We ran r²SCAN on K3Fe4Ni2As6 in #12 and found that its magnetic moment per formula unit is 0.00 μB.
When NpF3 in P63/mmc is calculated with GGA-PBEsol, the magnetic moment per formula unit is 4.0 μB.
We ran r²SCAN on Ag2ZnO2 in #15 and found that its magnetic moment per formula unit is 0.00 μB.
We ran rev-vdW-DF2 on 2H-MoSe2 and found that its magnetic moment per formula unit is 0.00 μB.
We ran r²SCAN+rVV10 on As2O2Cl6 in #14 and found that its magnetic moment per formula unit is 0.00 μB.
When Cu3Ni4ScO12 in #204 is calculated with r²SCAN, the magnetic moment per formula unit is 4.0 μB.
We ran PBE+U on RbNa7Mn2O6 in #12 and found that its magnetic moment per formula unit is 0.00 μB.
We ran r²SCAN+rVV10 on Ce3Au6Sn5 in Pmmn (remark: the magnetic order is undecided) and found that its magnetic moment per formula unit is 1.13 μB.
When NiAl2 in #140 is calculated with GGA-PBE, the magnetic moment per formula unit is 0.00 μB.
When MnCoO4 in C2/m is calculated with rVV10 (remark: doubtful; another spin order may be lower), the magnetic moment per formula unit is 2.00 μB.
When Zr2FeIr2CoAl2 in #115 is calculated with HSE (remark: other calculations of this phase find no net moment), the magnetic moment per formula unit is 1.00 μB.
When K2Cu2US4 in #12 is calculated with r²SCAN, the magnetic moment per formula unit is 0.00 μB.
We ran GGA-PBE on CsTl2Bi in Fm-3m and found that its magnetic moment per formula unit is 0.00 μB.
We ran GGA-PBEsol on TiGe in #187 (remark: another spin order may be lower) and found that its magnetic moment per formula unit is 0.98 μB.
We ran HSE on Ba2CaRuSe6 in #12 and found that its magnetic moment per formula unit is 0.00 μB.
When RhCu3H in P63mc is calculated with r²SCAN, the magnetic moment per formula unit is 0.00 μB.
We ran r²SCAN on LiTi2CO2 in #194 and found that its magnetic moment per formula unit is 0.00 μB.
When Rb2CuF4 in #139 is calculated with r²SCAN, the magnetic moment per formula unit is 0.00 μB.
We ran r²SCAN+rVV10 on (H3O)CdCl2F in #164 and found that its magnetic moment per formula unit is 0.00 μB.
We ran HISS on FeCo4PdPt5Cu in #6 (remark: doubtful: the cell isn't fully relaxed; another spin order may be lower) and found that its magnetic moment per formula unit is 14.75 μB.
We ran r²SCAN on LaOsIrSi in Cmcm and found that its magnetic moment per formula unit is 0.00 μB.
When PtFe4 in I4/mmm is calculated with GGA-PBEsol, the magnetic moment per formula unit is 10.94 μB.
When Ga4SbAs3 in P-43m is calculated with r²SCAN, the magnetic moment per formula unit is 0.00 μB.
When PI3 in #173 is calculated with r²SCAN+rVV10, the magnetic moment per formula unit is 0.00 μB.
When KPt3Si in #99 is calculated with r²SCAN, the magnetic moment per formula unit is 0.00 μB.
We ran r²SCAN on FeIr2 in #164 and found that its magnetic moment per formula unit is 0.00 μB.
When CdIn2GeN4 in #31 is calculated with r²SCAN, the magnetic moment per formula unit is 0.00 μB.
When CdI2-type ZrTe2 is calculated with GGA-PBE, the magnetic moment per formula unit is 0.00 μB.
We ran r²SCAN on Li2GeO3 in Cmc21 and found that its magnetic moment per formula unit is 0.00 μB.
We ran r²SCAN+rVV10 on Cs4Pb3Ge in #218 and found that its magnetic moment per formula unit is 0.00 μB.
When Fe4Co3Pt in #123 is calculated with revPBE (remark: another spin order may be lower), the magnetic moment per formula unit is 17.18 μB.
When Sc5HfMn4 in #123 is calculated with HSE (remark: another spin order may be lower), the magnetic moment per formula unit is 15.34 μB.